DFT results

| formula | symmetry | system | experiment | method | result |
|---|---|---|---|---|---|
| RbAuPo | #194 | - | - | r2SCAN meta-GGA | magnetic moment per atom 0.00 μB per atom |
| CaF2-type CoSi2 | - | at 4 GPa | CoSi2 (Fm-3m) at ambient pressure: resistivity = 15 μΩ cm (single crystal, 298 K, high residual resistivity from defects) | r2SCAN meta-GGA | intrinsic resistivity at 300 K 8.4 μΩ cm |
| BaAu2(SO4)4 | I422 | - | - | r²SCAN+rVV10 | magnetic moment per atom 0.00 μB per atom |
| hexagonal VB2 | - | - | formation enthalpy = -48.7 kcal/mol (298 K) | GGA-PBEsol | E_f -0.80 eV per atom |
| TiVSi4 | P2/c | (001) surface, 6.1 Å film | - | GGA-PBE | calculated electronic band gap 0.00 eV |
| Pt2Ga3 | #164 | - | - | r2SCAN meta-GGA | magnetic moment per atom 0.00 μB per atom |
| BeCd3Te4 | P-43m | - | - | DFT-LDA | mean atomic volume 29.6 Å3/atom |
| GaAlN2 | P4/mmm | (110) surface, 10.3 Å film | - | DFT-LDA | surface EA 4.15 eV |
| Rb2ThF6 | P-62m | - | - | r2SCAN meta-GGA | theoretical density 5.50 g/cm3; cohesive energy of the solid 5.29 eV per atom |
| BaSn | Cmcm | - | - | r2SCAN meta-GGA | electrical resistivity of a square nanowire 8 nm wide at 300 K (r2SCAN) 77.5 μΩ cm |
| Lu2AgCuTe4 | Cm | - | - | r²SCAN+rVV10 | static dielectric constant 16.1 |
| Ga4GeS4 | #82 | - | - | r²SCAN, static, by perturbation theory | powder-averaged static SHG coefficient 27.31 pm/V; maximum static SHG coefficient for parallel polarizations 37.31 pm/V |
| beta-Li2TiO3 | C2/c | - | formation enthalpy = -2.885 eV/atom | r²SCAN+rVV10 | E_f -2.91 eV per atom |
| CoTaTe2 | #156 | - | - | r²SCAN+rVV10 | calculated smallest direct band-gap energy Eg,dir 0.84 eV |
| ordered Hf0.5Zr0.5C | #129 | - | - | r2SCAN meta-GGA | E_f -1.10 eV per atom |
| zinc-blende InP | #216 | +3% uniaxial strain along [001] | unstrained InP (F-43m): hole mass = 0.64 m_e (density-of-states) | GGA-PBE | directionally averaged hole effective mass (harmonic mean) 0.074 m_e; strain energy per atom 4.213 meV per atom; uniaxial stress (tension positive) 1.760 GPa |